FeAsS (P21/c) by r²SCAN -> elastic constant (C46) -23.6 GPa
P312 SrGeTeO6(11-20) on F-43m GaAs(100) by r²SCAN+rVV10 with HSE06 band edges -> valence offset (film less substrate) -3.32 eV, conduction offset (film less substrate) 0.616 eV
Ag3 La1 Sn2 (No. 12) by r²SCAN -> volume 23 Å³/atom
Ba3 O7 Ru2 (No. 65) by HSE -> theoretical band gap 0.0 eV